Within r2SCAN, Nb3Ni4 (I4/mmm, no. 139) is found to have a unit cell volume of 192.8 Å³ and a number of formula units Z of 2.

Tl3Y3WO12 (R3, no. 146) was studied in r2SCAN, where its conventional cell volume (hexagonal axes, Z = 3) equals 782.6 Å³ and its volume per atom equals 13.73 Å³.

HgBe2SeTe2 (I-4m2) was studied in PET-OMAD-S (machine-learned potential), where its unit-cell volume equals 286.3 Å³ and its number of formula units Z equals 2.

Within PBE0, Ca4HfTi3Si4O20 (P-1) is found to have a unit cell volume (32 atoms) of 377.6 Å³.